Simulation summary

CrO4Re in P-1 by r²SCAN+U => cell volume V (12 atoms) 122.0 Å³
O16Sr2Zr7 in R-3 by DFT-r2SCAN => cell volume V (hexagonal axes) 957.0 Å³, number of formula units Z 3
Ga2NP in P3m1 by AM05 => cell volume V 63.22 Å³, number of formula units Z 1
FeO6PbTe in P312 by DFT-r2SCAN => cell volume V (9 atoms) 120.8 Å³
B1 AgF by DFT-PBEsol => cell volume V (Z = 4) 116.2 Å³
Lu in P6_3/mmc by PET-OMAD-S (machine-learned potential) => cell volume V (2 atoms) 54.09 Å³, volume per atom 27.04 Å³
Cd3MgTe4 in P3m1 by DFT (LDA) => cell volume V 260.2 Å³, number of formula units Z 1
C4Si2Ta3Ti3 in P3m1 by DFT-PBEsol => cell volume V (Z = 1) 146.5 Å³, volume per atom 12.21 Å³
Pb6Se7Sn in R-3 by DFT-PBE => cell volume V (hexagonal axes) 1248 Å³, number of formula units Z 3
CdMn2PtTe40Zn36 in P1 by DFT-r2SCAN => cell volume V 2306 Å³, number of formula units Z 1
Ca3NbO5 in P2_1/c by DFT-r2SCAN => cell volume V (Z = 8) 942.5 Å³
SrAgNbO4 in Cccm by DFT-HSE06 => cell volume V (Z = 8) 852.9 Å³